Simulation summary

With Boltzmann equation in the hybrid HSE06, we obtain for LiNiCoF6 [P42nm] (remark: without scattering by spins) a ratio of maximum to minimum directional lattice thermal conductivity at 300 K from the Boltzmann transport equation with HSE06 of 1.04, a lowest directional lattice thermal conductivity at 300 K from the Boltzmann transport equation with HSE06 of 4.35 W/m-K and an average lattice thermal conductivity at 300 K from the Boltzmann transport equation (HSE06) of 4.47 W/m-K.

Calculations on FeTa2O6 [P42/mnm] with Boltzmann equation in the hybrid HSE06 (remark: without scattering by spins) yield a ratio of maximum to minimum directional lattice thermal conductivity at 300 K from the Boltzmann transport equation with HSE06 of 1.21, a lowest directional lattice thermal conductivity at 300 K from the Boltzmann transport equation with HSE06 of 5.13 W/m-K and an orientation-averaged phonon thermal conductivity at 300 K calculated with the HSE06 hybrid functional of 5.84 W/m-K.

With Boltzmann equation in the hybrid HSE06+D3, we obtain for ZrOTe [P4/nmm] (remark: relaxed again to a c axis 8% shorter than its try's) a ratio of maximum to minimum directional lattice thermal conductivity at 300 K from the Boltzmann transport equation with HSE06 of 5.55, a fractional contribution of the wave-like channel to κ_ph at T = 300 K (BTE, HSE06 force constants) of 0.93 %, a mean relative phonon linewidth at 300 K (BTE, HSE06) of 1.26 %, a κ_L along the lowest-κ_L direction (HSE06, 300 K) of 2.81 W/m-K and an average lattice thermal conductivity at 300 K from the Boltzmann transport equation (HSE06) of 11.32 W/m-K.

Calculations on SrFeN2 [P-1] with Boltzmann equation in the hybrid HSE06 (remark: without scattering by spins) yield a ratio of maximum to minimum directional lattice thermal conductivity at 300 K from the Boltzmann transport equation with HSE06 of 1.45, a lowest directional lattice thermal conductivity at 300 K from the Boltzmann transport equation with HSE06 of 2.20 W/m-K, an average lattice thermal conductivity at 300 K from the Boltzmann transport equation (HSE06) of 2.72 W/m-K and a κ_l,avg (HSE06, T = 300 K, grain size 50 nm) of 1.9 W/m-K.